Simulation summary

PBEsol run on FeB-type HfSi, dilute In impurity finished: indium heat of solution = 1.10 eV, In dissolution enthalpy under solute-saturated conditions = 1.10 eV, relaxation volume of the In solute = 10.3 Å^3
r2SCAN+D3(BJ)-ATM run on C7H6IN3O4S2 (space group P1) (remark: doubtful) finished: orientationally averaged effective hole mass (harmonic average) = 4.128 m_0
PET-OMAD-S+D3(BJ) (machine-learned potential) run on ZrSe2 (space group #186), freestanding sheet, 2L finished: cleavage energy Ecl = 0.7 J m⁻²
r2SCAN+rVV10 run on Cs2NaYbI6 (space group #225) finished: EFG Vzz (Cs) = -0.22 ×10²¹ V/m², Cs-site field-gradient asymmetry parameter = 0.00, magnitude of CQ(Cs) = 0.018 MHz, Cs NQR frequency ν_NQR (highest line) = 0.004 MHz, EFG Vzz (Na) = 0.02 ×10²¹ V/m², EFG Vzz (I) = 13.2 ×10²¹ V/m²
HSE06 run on NiCr2S4(20-1) (space group #12), top layer S, then Cr, from the bulk band edges finished: surface ionization potential (IP) = 6.3 eV
r²SCAN run on TlH3As4O12 (space group #1) finished: volume per atom = 13 Å^3/atom
r2SCAN with HSE06 band edges run on CoSi2 on AlSb(110) (remark: this method failed a lab check: a barrier's change between two contacts on one III–V crystal; this method failed a lab check: a barrier's change between two nitrides or other such compounds on Si or Ge) finished: n-type Schottky barrier = 0.99 eV, p-type Schottky barrier = 0.58 eV
r2SCAN with HSE06 band edges run on KIO4 (space group #88), vacant O site (VO) (remark: further charges may be stable) finished: no-phonon line energy for electron trapping by the defect in charge state +1 = 3.20 eV, relaxation energy for electron capture in charge state +1 = 0.69 eV, mean phonon energy Eph for capture of an electron by the +1 charge state = 45 meV, Huang–Rhys factor S (lower bound, electron capture, q = +1) = 15.3, classical electron capture barrier for charge state +1 = 2.31 eV, luminescence peak if a centre of charge +1 captures an electron radiatively = 2.52 eV